First-principles data

compound  space group  functional  result
Mn2P5O15  P2/c, no. 13  r2SCAN+U  mean Bader charge (Mn) 1.85 e; mean Bader charge (P) 3.89 e; mean Bader charge (O) -1.54 e
BaCdP  C2/m, no. 12  r2SCAN+rVV10  mean Bader charge (Ba) 1.29 e; mean Bader charge (Cd) 0.12 e; mean Bader charge (P) -1.42 e
Pa8TiS17  C2/m, no. 12  r²SCAN  mean Bader charge (Pa) 2.22 e; mean Bader charge (Ti) 1.69 e; mean Bader charge (S) -1.14 e
Ba2Pd4InAs3  P-4m2, no. 115  r²SCAN  mean Bader charge (Ba) 1.29 e; mean Bader charge (Pd) -0.43 e; mean Bader charge (In) 0.45 e; mean Bader charge (As) -0.43 e